Simulation summary

| Crystal | Symmetry | System | Method | Result |
|---|---|---|---|---|
| Sr3Sn2O7 | Cmcm | neutral Sr vacancy, site 8g at 0.19 0.24 0.25, Sr-rich | r2SCAN | unrelaxed E_form 10.41 eV; net moment change 2 μ_B |
| orthorhombic Gd3NbO7 (gadolinium niobium oxide) | No. 20 | neutral vacant oxygen site (VO), Wyckoff position 8c at (0.2, 0.38, 0.48), O-rich limit | r2SCAN | unrelaxed E_form 6.69 eV; net moment change 0.0 μ_B |
| tetragonal PrCu4Al8 intermetallic | No. 139 | neutral vacant aluminum site (VAl), Wyckoff position 8j (0.28, 0.5, 0), Al-rich limit | r2SCAN | unrelaxed E_form 0.91 eV; ΔM_tot (excluding 4f moments) 0.0 μ_B |
| rhombohedral CaAg9In2 intermetallic | No. 166 | neutral vacant indium site (VIn), In-rich growth conditions | r2SCAN | unrelaxed E_form 1.15 eV; net moment change 0.0 μ_B |